Mg$_{2}$Sc$_{6}$NO in Fm$\bar{3}$m, cubic by MS0 -> unit cell volume (Z = 4) 735.0 Å³
Pd$_{5}$Cu$_{4}$Ag in P4/mmm, tetragonal by r²SCAN -> volume of the conventional unit cell (10 atoms) 138.1 Å³